{"compound": "Mn6FeCo5", "space_group": "No. 71", "method": "DFT-r2SCAN", "elastic stiffness constant C44 [GPa]": 131, "elastic stiffness constant C55 [GPa]": 78.8, "elastic stiffness constant C66 [GPa]": 130}
{"compound": "Ta5WMn4", "space_group": "No. 123", "method": "SevenNet-l3i5 (machine-learned potential)", "minimum optical phonon frequency ω_min at the Γ point (imaginary modes negative) [cm^-1]": 28.69}
{"compound": "Sc3AuAl2(110)", "space_group": "No. 123", "system": "7.2 Å thick", "method": "AM05", "near-Fermi-level density of states (DOS, window half-width ≈ 0.2 eV) [states/eV per atom]": 0.986}
{"compound": "C9H17NO6", "space_group": "P21", "system": "neutral H vacancy, site 2a at 0.38 0.03 0.48, H-rich", "method": "r2SCAN+rVV10", "E_f (unrelaxed) [eV]": 2.03, "ΔM_tot [Bohr magnetons]": 1}
{"compound": "Dy2SnS5", "space_group": "No. 55", "system": "at T = 600 K", "method": "DFT-r2SCAN", "median mean free path of heat carriers [nm]": 15, "median speed of heat-carrying phonons [km/s]": 2.5, "κ-weighted median phonon relaxation time [ps]": 5.6}
{"compound": "MoPt3", "space_group": "No. 194", "method": "vdW-DF", "near-Fermi-level density of states (DOS, window half-width ≈ 0.2 eV) [states/eV per atom]": 0.803, "relative energy vs. the Pmmn polymorph [meV per atom]": 45.44}
{"compound": "V2Ni8As", "space_group": "C2/m", "method": "DFT-r2SCAN", "electron occupation of the 4p subshell per arsenic atom": 3.8, "arsenic 4p band centre (filled states only, Fermi level at zero) [eV]": -5.55}
{"compound": "Rb3TaSeTe3", "space_group": "No. 160", "method": "DFT (LDA)", "computed VBM–CBM gap [eV]": 1.34}
{"compound": "SrNiAuCd", "space_group": "No. 160", "system": "ε_biax = +4.5% in the (11-20) plane", "method": "DFT-HSE06", "minimum optical phonon frequency ω_min at the Γ point (imaginary modes negative) [cm^-1]": 59.38}
{"compound": "InSbTe3", "space_group": "No. 160", "method": "HSEsol", "net magnetic moment μ [μ_B/atom]": 0.00}
{"compound": "VMo2NbO8", "space_group": "No. 10", "method": "revTPSS", "remark": "doubtful: it includes the strain energy of another functional's geometry", "ΔHf [eV atom⁻¹]": -2.01}
{"compound": "NiRh4In5", "space_group": "No. 123", "method": "DFT-r2SCAN", "real part of the dielectric function at 633 nm": -0.81, "imaginary part of the dielectric constant at a wavelength of 633 nm": 15}